- VNi5Zn2 in I4/mmm: DFT (r2SCAN) energy above hull 4 meV/atom, cohesive energy 4.09 eV/atom, states at Fermi level 0.49 per eV per atom, unenhanced Sommerfeld coefficient 9.20 mJ/(mol K²), density 8.79 g/cm³
- ScMgRh₄Ga₂ in P4/mmm: DFT (r2SCAN) energy above hull 0.0 meV/atom, cohesive energy 5.04 eV/atom, states at Fermi level 0.22 per eV per atom, unenhanced Sommerfeld coefficient 4.08 mJ/(mol K²), density 8.99 g/cm³